3R-MoSeS (R3m), at 300 K / r2SCAN+rVV10 / phonon frequency at 50% of cumulative κ_lat (grain size 100 nm): 100 cm⁻¹ / phonon frequency at 90% of cumulative κ_lat (grain size 100 nm): 159 cm⁻¹